Simulation summary

Calculations on FeLiNa3O6Zn in C2 with r2SCAN+U shifted to the HSE06 gap yield a computed blueshift of the absorption onset from the bandgap of 0.02 eV, a photon energy hν at the 10 per micron onset of direct absorption of 1.27 eV, an α_dir(589 nm) of 17 per μm and a limiting efficiency of a 0.5-micrometre-thick solar cell based on the direct absorption spectrum of 32.4 %.

Calculations on CeZnN2 in R-3m with r2SCAN shifted to the HSE06 gap yield a computed blueshift of the absorption onset from the bandgap of 0.39 eV, a photon energy hν at the 10 per micron onset of direct absorption of 3.02 eV, an α_dir(589 nm) of 0.00 per μm and a limiting efficiency of a 0.5-micrometre-thick solar cell based on the direct absorption spectrum of 5.1 %.

Calculations on Co3Mg2O8 in P-1 with r2SCAN+U shifted to the HSE06 gap yield a computed blueshift of the absorption onset from the bandgap of 0.02 eV, a photon energy hν at the 10 per micron onset of direct absorption of 2.61 eV, an α_dir(589 nm) of 0.00 per μm and a limiting efficiency of a 0.5-micrometre-thick solar cell based on the direct absorption spectrum of 11.5 %.

With r2SCAN+rVV10 shifted to the HSE06 gap, we obtain for C8H6Cl2Cu2N4 in P21/c a computed blueshift of the absorption onset from the bandgap of 0.07 eV, a photon energy hν at the 10 per micron onset of direct absorption of 1.81 eV, an α_dir(589 nm) of 35 per μm and a limiting efficiency of a 0.5-micrometre-thick solar cell based on the direct absorption spectrum of 26.0 %.

Calculations on NbSeSBr2 in P-1 with r2SCAN+rVV10 shifted to the HSE06 gap yield a computed blueshift of the absorption onset from the bandgap of 0.20 eV, a photon energy hν at the 10 per micron onset of direct absorption of 3.41 eV, an α_dir(589 nm) of 0.00 per μm and a limiting efficiency of a 0.5-micrometre-thick solar cell based on the direct absorption spectrum of 12.2 %.

With r2SCAN+rVV10 shifted to the HSE06 gap, we obtain for AcNp2Rb3S6 in C2/m a computed blueshift of the absorption onset from the bandgap of 0.26 eV, a photon energy hν at the 10 per micron onset of direct absorption of 2.40 eV, an α_dir(589 nm) of 5.9 per μm and a limiting efficiency of a 0.5-micrometre-thick solar cell based on the direct absorption spectrum of 19.6 %.

With r2SCAN+rVV10 shifted to the HSE06 gap, we obtain for BCs3P2 in C2/c a computed blueshift of the absorption onset from the bandgap of 0.05 eV, a photon energy hν at the 10 per micron onset of direct absorption of 2.78 eV, an α_dir(589 nm) of 0.00 per μm and a limiting efficiency of a 0.5-micrometre-thick solar cell based on the direct absorption spectrum of 10.9 %.

With r2SCAN+rVV10 shifted to the HSE06 gap, we obtain for C30H44N2O4 in P-1 a computed blueshift of the absorption onset from the bandgap of 0.08 eV, a photon energy hν at the 10 per micron onset of direct absorption of 2.95 eV, an α_dir(589 nm) of 0.00 per μm and a limiting efficiency of a 0.5-micrometre-thick solar cell based on the direct absorption spectrum of 4.0 %.